Calculated properties

| formula | symmetry | method | calculated bandgap with any SOC correction, minus the depth of the electron polaron level [eV] |
|---|---|---|---|
| Ca3V2O8 | C2/m | derived from HSE06, and from the study of self-trapping (r²SCAN, with the carrier's self-interaction removed), with any spin-orbit correction | 3.08 |